DFT results

| crystal | symmetry | case | functional | remark | result |
|---|---|---|---|---|---|
| (211) cubic strontium chloride surface | - | - | r2SCAN+rVV10 | - | surface energy σ 0.45 J m-2 |
| monoclinic In4Ga2P3As3 | Pm | Si replacing Ga (Si_Ga) (next to 1 As and 3 P), on 1 of 4 sublattice sites | N12 | - | energy of substitution 1.30 eV |
| orthorhombic Sr2OBr2 | Ibam | - | r2SCAN+rVV10 | - | electron effective mass me* along the b direction 0.32 m_e; electron effective mass along [001] 0.39 m_e; electron effective mass along [100] 0.40 m_e |
| orthorhombic Sr3Pt2Bi3 | Cmcm | - | r2SCAN+rVV10 | - | unscreened plasma frequency 2.40 eV; Fermi-surface rms average of vF 4.28 ×10⁵ m/s; interconnect figure of merit ρλ 38.3 ×10⁻¹⁶ Ω m²; min. plasma freq. 1.91 eV; plasma frequency along the direction where it is highest 3.00 eV; product of resistivity and electron mean free path along the most favourable axis 25.5 ×10⁻¹⁶ Ω m² |
| monoclinic Fr6Cl5 | C2/m | - | r2SCAN+rVV10 | - | ΔEf -2.00 eV per atom |
| rock-salt vanadium mononitride | Fm-3m | double counting: fixed, bands: pbesol, kelvin: 600 | PBEsol+DMFT at 600 K with a fixed double counting | - | magnetic-ion PDOS normalized to the total DOS at the poorer DMFT gap edge (0 when the gap is absent or determined by a wide band) 0.00 % |
| MnFe4Pd2Ni | P4/mmm | +2.4% uniaxial strain along [100], other dimensions held | GGA-PBEsol | - | net spin moment 1.94 μ_B/atom |
| (111) cubic LiPd3 surface | Pm-3m | - | the study of adsorption in BEEF-vdW (on RPBE's structures) | - | BEEF-vdW ensemble uncertainty in the H adsorption energy 0.11 eV; BEEF-vdW ensemble uncertainty in the S adsorption energy 0.20 eV; Bayesian error estimate (BEEF-vdW) for the difference in hydrogen and sulfur adsorption energies 0.12 eV |
| TaCu3Po4 | P-43m | - | r2SCAN shifted to the HSE06 gap + SOC | - | long-wavelength limit of the optical refractive index n∞ 3.25; optical dielectric constant 10.6; RI at 589 nm 4.51; direct absorption edge (α = 1 μm⁻¹) 1.65 eV; calculated offset of the absorption onset above the band gap 0.57 eV; direct absorption edge (α = 10 μm⁻¹) 2.04 eV |
| triclinic Rb3In(IO3)6 | P-1 | - | HSE06 | - | calculated min. direct gap 4.38 eV; calculated electronic band gap Eg with SOC included 4.16 eV; calculated lowest direct bandgap including spin-orbit interaction 4.33 eV |
| orthorhombic Mg4NiBi | Immm | - | r²SCAN | - | Fermi-level density of states 0.41 per eV per atom |
| a-InGaZnO4 | - | Ta_{In} defect, mean over sites, Fermi level at the valence band's top, against bcc Ta and tetragonal In | r²SCAN | the same calculation in HSE06 failed its lab check; a learned potential made the glass | formation energy of the defect with charge +2 -6.89 eV; formation energy of the defect with charge 0 -2.69 eV |
| Pb(001) on a MgF2(100) substrate | - | - | r2SCAN+rVV10 with HSE06 band edges | - | Ec − EF at the interface 1.91 eV |
| α-antimony(III) telluride | - | - | r2SCAN + SOC | The undoped crystal's own electrons and holes change the coefficient by 10 μV/K or more up to 10¹⁸ per cm³ at 300 K, up to 10¹⁹ at 600 K and up to 10²⁰ at 900 K, and the second set's often at heavier doping and lower temperature too. Those values hang on the gap, and on giving electrons and holes the same relaxation time. r2SCAN usually makes a gap too narrow. HSE06 gives these bands a gap of 0.04 eV | a-axis electrical conductivity per relaxation time σ/τ of the undoped material at 300 K 0.28 ×10¹⁸ per Ω m s; a-axis electrical conductivity per relaxation time σ/τ of the undoped material at 600 K 2.6 ×10¹⁸ per Ω m s; a-axis electrical conductivity per relaxation time σ/τ of the undoped material at 900 K 7.1 ×10¹⁸ per Ω m s; undoped electrical conductivity over relaxation time along the c axis at 300 K 0.057 ×10¹⁸ per Ω m s; undoped electrical conductivity over relaxation time along the c axis at 600 K 0.76 ×10¹⁸ per Ω m s; undoped electrical conductivity over relaxation time along the c axis at 900 K 2.4 ×10¹⁸ per Ω m s |
| cubic TaCoSi | F-43m | temperature: 600, bands: hse06, carriers: holes, doping: 19 | strained cells' levels (r2SCAN, without spin-orbit coupling) | - | hole deformation potential 2.1 eV |
| monoclinic SrCa5P4 | C2/m | - | r2SCAN+rVV10 | - | bulk/shear modulus ratio 1.91; vl 5.10 km/s; shear sound velocity 2.83 km/s; average speed of sound 3.15 km/s; Debye temp. 312 K; κ_min 0.66 W/(m K) |